Computed values

Calculations on Lu4Te3S4 in C2/m with PET-OMat-S (machine-learned potential) yield a unit-cell volume of 580.9 Å³ and a number of formula units Z of 2.

Calculations on orthorhombic Ti2HfSnS8 in C222, orthorhombic with PET-OMAD-S (machine-learned potential) yield a unit-cell volume of 538.9 Å³, a number of atoms in the cell of 24 and a volume per atom of 22.45 Å³.

With r2SCAN+rVV10, we obtain for Sc2Ge3Br6Cl6 in P-31m a unit-cell volume of 472.4 Å³ and a number of formula units Z of 1.

Calculations on monoclinic Zr4Ta2In3N3 in C2/c, monoclinic with DFT-r2SCAN yield a unit-cell volume of 794.9 Å³ and a number of formula units Z of 4.

Calculations on cubic SnGe in F-43m, cubic with DFT-r2SCAN yield a unit-cell volume of 230.0 Å³ and a number of formula units Z of 4.

With DFT-PBEsol, we obtain for hexagonal ordered TiSi0.5Ge0.5 in P-6m2, hexagonal a unit-cell volume (4 atoms) of 67.71 Å³.

Calculations on tetragonal SrCaCu2Si2 in P4mm, tetragonal with DFT-HSE06 yield a unit-cell volume of 124.7 Å³, a number of formula units Z of 1 and a volume per atom of 20.79 Å³.

Calculations on MgTiO3 in P4mm with SCAN yield a unit-cell volume of 61.27 Å³ and a number of formula units Z of 1.

With DFT-PBEsol, we obtain for trigonal Ti3W3Al2C4 in P3m1, trigonal a unit-cell volume of 144.2 Å³ and a number of formula units Z of 1.

With DFT-PBEsol, we obtain for HfZr2TiO8 in P2 a unit-cell volume (12 atoms) of 160.6 Å³.

Calculations on orthorhombic CoNiGeSi in Pmm2, orthorhombic with DFT-PBEsol yield a unit-cell volume (4 atoms) of 47.06 Å³.

With DFT-HSE06, we obtain for orthorhombic ScTaNi4Ga2 in Amm2, orthorhombic a unit-cell volume of 220.8 Å³ and a number of formula units Z of 2.